Simulation summary

Calculations on Sc$_5$RhZn$_4$ (space group #123) with DFT (r2SCAN) yield a plasma energy of 4.54 eV, an rms electron group velocity at E$_F$ of 4.56 ×10⁵ m/s, an interconnect figure of merit ρλ of 11.6 ×10⁻¹⁶ Ω m², a min. plasma freq. of 4.18 eV, a largest intraband plasma frequency of 4.71 eV and a ρ$_{0λ}$ along the best axis of 11.0 ×10⁻¹⁶ Ω m².

With DFT (r2SCAN), we obtain for Ce$_3$Mg$_2$Pt$_3$Ga (space group #38) a plasma energy of 2.64 eV, an rms electron group velocity at E$_F$ of 2.17 ×10⁵ m/s, a min. plasma freq. of 2.02 eV and a largest intraband plasma frequency of 3.37 eV.

With DFT (r2SCAN), we obtain for Y3NiPd (space group C2/m) a plasma energy of 2.41 eV, an rms electron group velocity at E$_F$ of 2.62 ×10⁵ m/s, an interconnect figure of merit ρλ of 23.7 ×10⁻¹⁶ Ω m², a min. plasma freq. of 1.91 eV, a largest intraband plasma frequency of 2.71 eV and a ρ$_{0λ}$ along the best axis of 18.6 ×10⁻¹⁶ Ω m².

Calculations on Sc$_2$Mg$_3$Al$_3$ (space group #6) with DFT (r2SCAN) yield a plasma energy of 3.91 eV, an rms electron group velocity at E$_F$ of 4.78 ×10⁵ m/s, an interconnect figure of merit ρλ of 17.0 ×10⁻¹⁶ Ω m², a min. plasma freq. of 3.31 eV, a largest intraband plasma frequency of 4.25 eV and a ρ$_{0λ}$ along the best axis of 12.2 ×10⁻¹⁶ Ω m².